Calculations on Fe3Se4 [P63/m] with PBEsol yield a crystal density of 6.666 g/cm³, an average nearest-neighbor distance ⟨d_NN⟩ of 2.364 Å, a unit cell dimension a of 8.797 Å, a lattice constant c of 3.594 Å and an average Fe-site bond length (6 nearest neighbors) of 2.425 Å. As measured, Fe3Se4 (monoclinic, pseudo NiAs type, C2/m) has a density of 6.52 g/cm³ (powder, 293 K, X-ray density from cell, neutron diffraction).
Calculations on C16N8H48BrCl3 [P1] with PBEsol yield a CBM effective mass of 1.12 mₑ.
With PET-OMat-S (machine-learned potential), we obtain for SnCdAs2 [P-4m2] (under biaxial strain of -1.2% in the (001) plane) a strain energy of 1.626 meV atom⁻¹ and an avg. in-plane stress (+ = tension) of -0.766 GPa.
Calculations on AgLi2SbS4 [I-4] (300 K) with r2SCAN yield a phononic part of the thermal conductivity for heat flow along the crystallographic a axis of 1.5 W/m·K, a b-axis lattice thermal conductivity of 1.5 W/m·K and a c-axis lattice thermal conductivity of 1.6 W/m·K.
Calculations on SnO [Pmn21] (sheared by +3.6% between the [001] and [010] axes) with HSEsol yield a calculated minimum direct band gap of 2.692 eV. As measured, unstrained SnO (P4/nmm) has a smallest direct gap of 2.27 eV.
With r2SCAN+rVV10, we obtain for Ca2TeI2 [R-3m] an average Bader charge of Ca of 1.50 e, an average Bader charge of Te of -1.47 e and an average Bader charge of I of -0.76 e.
Calculations on Pd7SiAl8 [I4/mmm] (dopants close together) with r2SCAN+SOC yield a density of states within about 0.4 eV of the Fermi energy of 0.257 states/eV per atom.
With HSE06, we obtain for AlZnSbSe [R3m] a calculated E_g of 1.0 eV.
Calculations on NaK2H2F [Cmcm] with r2SCAN yield a hole effective mass m_h* harmonically averaged over directions of 2.833 mₑ, a largest normal-mode wavenumber at the simulation cell's Brillouin-zone center of 852.9 cm^-1 and an energy of mixing ΔE_mix (reference states: K3H2F and Na3H2F, both in space group I4/mmm) of 30.12 meV atom⁻¹.
With r2SCAN+rVV10, we obtain for MnTa2Te6 [C2/m] a nearest-neighbour Mn–Te distance of 2.69 Å and a nearest-neighbour Ta–Te distance of 2.76 Å.
Calculations on In2Pt [Fm-3m] with r2SCAN yield an occupation n_5d per Pt atom of 9.0, a platinum 5d band centre (filled states only, Fermi level at zero) of -3.49 eV, an occupation n_5s per In atom of 1.1, an indium 5s band centre (filled states only, Fermi level at zero) of -5.92 eV, an occupation n_5p per In atom of 1.9 and an indium 5p band centre (filled states only, Fermi level at zero) of -3.60 eV.
With r2SCAN, we obtain for Pt4Pd4Hf [I4/mmm] a Fermi-level DOS projected onto Hf 5d orbitals (per eV per Hf atom) of 0.19, a Fermi-level DOS projected onto Pd 4d orbitals (per eV per Pd atom) of 1.09 and a Fermi-level DOS projected onto Pt 5d orbitals (per eV per Pt atom) of 1.17.